First-principles data

Cs₂HgOH (P2₁/m) by HSE -> computed band-gap energy (incl. SOC) 0.00 eV
Fe₁₄CoSi (Cmmm) by r²SCAN -> n(Fe 3d) per atom summed over filled states 6.8, band center ε_3d − E_F of occupied Fe states -2.45 eV, n(Co 3d) per atom summed over filled states 7.7, band center ε_3d − E_F of occupied Co states -2.87 eV, n(Si 3p) per atom summed over filled states 3.3, band center ε_3p − E_F of occupied Si states -4.68 eV